Task: estimate the DFT-PBEsol result for AuCuGa$_2$O$_4$ (P$\bar{6}$m2, hexagonal) (external pressure of 16 GPa).
Answer: lowest ω$_{opt}$(Γ) (< 0 if imaginary) 37.28 1/cm

Q: What does DFT-r2SCAN give for PdPt2Al2 (P4/mbm)?
A: The g(E$_F$) is 0.26 per eV per atom.

Task: estimate the DFT-r2SCAN result for La$_3$Pd$_8$Cu (R3m, rhombohedral).
Answer: ε$_2$^inter(3 eV) 15 and ε$_2$^inter(5 eV) 8.6

Task: estimate the B1WC result for ordered MgSe$_{0.5}$S$_{0.5}$ (Pmc2$_1$, orthorhombic) (1/1 SL).
Answer: theoretical energy band gap 4.0 eV